## Li<sub>5</sub>K<sub>7</sub>Sb<sub>4</sub>O<sub>16</sub> in P2
DFT (PBEsol) results
unit cell volume: 458.6 Å³
number of atoms in the cell: 32
volume per atom: 14.33 Å³

## TiLaAgO<sub>4</sub> in I4mm
DFT (PBEsol) results
volume of the conventional unit cell: 179.1 Å³
number of formula units Z: 2

## PdTe in Fm-3m
r2SCAN meta-GGA results
unit cell volume (8 atoms): 172.9 Å³

## KAgCO3 in Ibca
r2SCANh results
unit cell volume: 689.3 Å³
number of atoms in the cell: 48
volume per atom: 14.36 Å³

## Ti (titanium) in Im-3m
DFT (PBE) results
unit cell volume: 34.40 Å³
number of atoms in the cell: 2
volume per atom: 17.20 Å³

## AuZnCsCl<sub>4</sub> in C2
r2SCAN+rVV10 results
unit cell volume: 431.3 Å³
number of atoms in the cell: 14
volume per atom: 30.81 Å³

## Ga<sub>5</sub>HfTi<sub>2</sub> in I4mm
r2SCAN meta-GGA results
volume of the unit cell: 261.3 Å³
number of formula units Z: 2

## Ti2TaSn in Cmcm
r2SCAN+SOC results
volume of the unit cell (Z = 4): 285.9 Å³